First-principles data

| crystal | symmetry | method | net magnetic moment per formula unit [μB] |
|---|---|---|---|
| Ba1 O5 Sb2 Zn1 | P2$_{1}$/c | r²SCAN | 0.00 |